crystal & symmetry & method & heat of formation [eV/atom] \\
\hline
CdGaSbS & R3m & r2SCAN+rVV10 & -0.5 \\